compound & space group & functional & result \\
\hline
CaLuGaO$_{4}$ & Pnma, #62 & r²SCAN & hole effective mass along a 1.6 m_e; hole effective mass along the b axis 2.5 m_e; hole mass parallel to the c-axis 3.3 m_e \\
CsCoRhS$_{3}$ & P2$_{1}$/m, #11 & r²SCAN & m$_{h}$* (9° from c) 3.3 m_e; hole effective mass along the b axis 5.8 m_e; hole effective mass at 9 degrees from the direction perpendicular to the bc plane 15 m_e \\
Pb$_{2}$MnO$_{2}$Cl$_{2}$ & C2/m, #12 & r²SCAN+U+rVV10 & hole effective mass along the b axis 1.9 m_e; hole effective mass at 19° from [101] 3.4 m_e; hole effective mass at 11° from [10$\bar{1}$] 8.9 m_e \\
Sr$_{5}$Bi$_{2}$O$_{2}$ & P4/mmm, #123 & r²SCAN+rVV10 & hole effective mass m$_{h}$* in the (001) plane 0.23 m_e; hole mass parallel to the c-axis 0.83 m_e \\
C14H10O6S & P21/m & r²SCAN+rVV10 & hole effective mass along the b axis 1.1 m_e; hole effective mass along a 1.4 m_e; effective hole mass along the ab-plane normal 13 m_e \\
SrCaCoO$_{4}$ & P$\bar{1}$, #2 & r²SCAN+U & hole mass 5° off the (010) normal 7.2 m_e; hole effective mass at 5 degrees from the direction perpendicular to the bc plane 21 m_e; m$_{h}$* (6° from c) 30 m_e \\
KThBr$_{5}$ & Cmcm, #63 & r²SCAN+rVV10 & hole effective mass along a 4.2 m_e; hole effective mass along the b axis 4.3 m_e; hole mass parallel to the c-axis 7.6 m_e \\
AlPSe2S2 & P222 & r²SCAN+rVV10 & hole effective mass along a 1.0 m_e; hole effective mass along the b axis 1.7 m_e; hole mass parallel to the c-axis 4.7 m_e \\
defect chalcopyrite HgAl$_{2}$Te$_{4}$ & - & r²SCAN+rVV10 & hole effective mass m$_{h}$* in the (001) plane 0.62 m_e; hole mass parallel to the c-axis 0.66 m_e \\
rubidium iron molybdate & P$\bar{3}$m1, #164 & r²SCAN+U & hole effective mass m$_{h}$* in the (001) plane 4.1 m_e \\
NaBa$_{3}$Gd$_{3}$Si$_{6}$O$_{20}$ & Ama2, #40 & r²SCAN & hole mass parallel to the c-axis 18 m_e \\
AmGe$_{2}$VO$_{7}$ & C2, #5 & r²SCAN+U & hole mass 3° off the ab-plane normal 9.7 m_e; hole effective mass along the b axis 13 m_e; m$_{h}$* (3° from a) 14 m_e \\
CsVPS5 & P-1 & r²SCAN+rVV10 & hole effective mass along a 1.1 m_e; hole mass 5° off the (010) normal 13 m_e \\
ScPaTiO$_{6}$ & P$\bar{3}$1c, #163 & r²SCAN & hole effective mass m$_{h}$* in the (001) plane 7.1 m_e; hole mass parallel to the c-axis 0.94 m_e \\
CsNaB$_{2}$Br$_{8}$ & P$\bar{3}$, #147 & r²SCAN+rVV10 & hole effective mass m$_{h}$* in the (001) plane 8.2 m_e; hole mass parallel to the c-axis 3.8 m_e \\
FrPu$_{2}$Cl$_{7}$ & Cmmm, #65 & r²SCAN+rVV10 & hole effective mass along the b axis 31 m_e \\
Ba2VN3 & Cmce & r²SCAN & hole effective mass along a 1.4 m_e; hole mass parallel to the c-axis 2.1 m_e; hole effective mass along the b axis 2.2 m_e \\
NaBa$_{2}$Cu$_{3}$O$_{6}$ & Fmmm, #69 & r²SCAN & hole effective mass along the b axis 13 m_e \\
Cs4PtTe & P4/mmm & r²SCAN & hole effective mass m$_{h}$* in the (001) plane 6.9 m_e; hole mass parallel to the c-axis 47 m_e \\
Fr$_{4}$RhO$_{5}$ & I4, #79 & r²SCAN & hole effective mass m$_{h}$* in the (001) plane 19 m_e; hole mass parallel to the c-axis 43 m_e \\
MgScON & P4/mmm, #123 & r²SCAN & hole effective mass m$_{h}$* in the (001) plane 0.26 m_e; hole mass parallel to the c-axis 5.5 m_e \\
PuOF & P4/nmm & r²SCAN & hole effective mass m$_{h}$* in the (001) plane 7.0 m_e \\
Ca4AsCl5 & C2/m & r²SCAN+rVV10 & hole effective mass along the b axis 0.32 m_e; m$_{h}$* (4° from c) 5.2 m_e; hole effective mass at 4 degrees from the direction perpendicular to the bc plane 21 m_e \\
Li3ReH8 & I-42m & r²SCAN & hole effective mass m$_{h}$* in the (001) plane 2.0 m_e \\